{"compound": "MgTiF6", "space_group": "Fm-3m", "method": "r²SCAN0", "calculated energy band gap [eV]": 8.07}
{"compound": "Ca6Pd5Ag", "space_group": "Cmmm, no. 65", "method": "r2SCAN", "electronic DOS at the Fermi energy [per eV per atom]": 0.29}
{"compound": "HgCd5Se2Te4", "space_group": "P3m1, no. 156", "method": "PBEsol", "lowest q = 0 optical phonon frequency ν_opt (minus sign if imaginary) [cm^-1]": 17.26, "directionally averaged lattice thermal conductivity κL at 300 K [W/m-K]": 1.810, "κph(300 K) perpendicular to the c axis [W/m-K]": 1.967, "average κL at 300 K (isotopically pure) [W/m-K]": 1.824}
{"compound": "TiVS2Te2", "space_group": "P-6m2, no. 187", "method": "SCAN", "magnetic moment [Bohr magnetons per atom]": 0.21}